MgCd$_{2}$S$_{3}$ (Imm2, orthorhombic) was studied in r2SCAN, where its r2SCAN E$_{g}$ w/o SOC equals 2.24 eV.